Calculated properties

r2SCAN + SOC gives TiS3 (Cmcm) (remark: The undoped crystal's own electrons and holes change the coefficient by 10 μV/K or more up to 10¹⁹ per cm³ at 600 K and up to 10¹⁹ at 900 K, and the second set's often at heavier doping and lower temperature too. Those values hang on the gap, and on giving electrons and holes the same relaxation time. r2SCAN usually makes a gap too narrow. HSE06 gives these bands a gap of 1.00 eV) an intrinsic conductivity normalised by the relaxation time τ at 300 K of 0.00063 ×10¹⁸ per Ω m s, an intrinsic conductivity normalised by the relaxation time τ at 600 K of 0.093 ×10¹⁸ per Ω m s and an intrinsic conductivity normalised by the relaxation time τ at 900 K of 0.63 ×10¹⁸ per Ω m s.

HSE06 + SOC predicts that BiCuOS (P4/nmm) has an intrinsic conductivity normalised by the relaxation time τ at 600 K of 0.00074 ×10¹⁸ per Ω m s and an intrinsic conductivity normalised by the relaxation time τ at 900 K of 0.032 ×10¹⁸ per Ω m s.